{"compound": "Sn3Ge2C", "space_group": "I-4m2", "system": "+2% uniaxial strain along [001]", "method": "PET-OMAD-S (machine-learned potential)", "remark": "without LO-TO splitting", "highest-frequency Γ mode without LO–TO splitting [1/cm]": 458}